{"compound": "orthorhombic VNF", "space_group": "Cmmm, no. 65", "method": "DFT (r2SCAN)", "remark": "not the ground state", "net moment [μB/formula unit]": 1.00}
{"compound": "Ag2PtMoTe6", "space_group": "P21/m", "method": "r²SCAN+rVV10", "magnetic moment [μB per formula unit]": 0.00}
{"compound": "Pb2HfO4", "space_group": "R-3m", "method": "r²SCAN+U", "net moment [μB/formula unit]": 0.00}
{"compound": "hexagonal YMgAu", "space_group": "P-62m, no. 189", "method": "DFT (r2SCAN)", "magnetic moment per formula unit [μB]": 0.00}